Crystal	Symmetry	Method	Elastic modulus c$_{11}$ [GPa]	Elastic modulus c$_{12}$ [GPa]	Elastic modulus c$_{13}$ [GPa]	Elastic modulus c$_{33}$ [GPa]	Elastic modulus c$_{44}$ [GPa]	Elastic modulus c$_{14}$ [GPa]
Sc4RuCu2	R-3m	r2SCAN meta-GGA	141	57.3	60.6	116	51.7	15.1